Computed values

With r2SCAN meta-GGA, we obtain for HfPd8Sn2 (space group C2/m) a volume of the conventional unit cell of 360.1 Å³ and a number of atoms in the cell of 22. Calculations on Cd2Hg2S3Se (space group P3m1, No. 156) with DFT-LDA yield a volume of the conventional unit cell of 202.4 Å³, a number of formula units Z of 1 and a volume per atom of 25.30 Å³. With r²SCAN+rVV10, we obtain for C5H18B9N (space group P-1, No. 2) a volume of the conventional unit cell (66 atoms) of 565.6 Å³ and a volume per atom of 8.570 Å³. With r²SCAN+U, we obtain for KFe7O11 (space group R-3m) a volume of the conventional unit cell (hexagonal axes) of 1290 Å³ and a number of atoms in the cell of 114.